Calculated properties

| Formula | Symmetry | Case | Functional | Result |
|---|---|---|---|---|
| PuCa3O6 | R-3 | - | r2SCAN | ΔE_hull 0.0 meV atom⁻¹; cohesive energy of the solid 5.80 eV/atom; density 5.09 g cm⁻³; ΔHf (incl. SOC) -3.200 eV/atom |
| silver titanate | P-1 | temperature: 300 | r2SCAN+U | lattice thermal conductivity along the most conductive direction at 300 K (BTE, r2SCAN+U) 1.06 W m⁻¹ K⁻¹; directionally averaged isotopically pure lattice thermal conductivity κ_lat at 300 K from the Boltzmann transport equation with r²SCAN+U 0.85 W m⁻¹ K⁻¹; Γ_4ph/Γ_total of heat-carrying phonons at 300 K (r2SCAN+U, BTE) 19.3 %; phonon mean free path at 50% cumulative lattice thermal conductivity at 300 K (BTE, r2SCAN+U) 0.8 nm; r2SCAN+U phonon thermal conductivity in the a direction at 300 K from Boltzmann transport theory 0.83 W m⁻¹ K⁻¹; lattice contribution to the thermal conductivity along b at 300 K (Peierls–Boltzmann equation, r2SCAN with a Hubbard U correction) 0.62 W m⁻¹ K⁻¹ |